DFT results

[HSE06] CdZnAl3InO8 (Cm): average bond length from In to its 4 closest atoms = 2.116 Å, average bond length from Al to its 4 closest atoms = 1.887 Å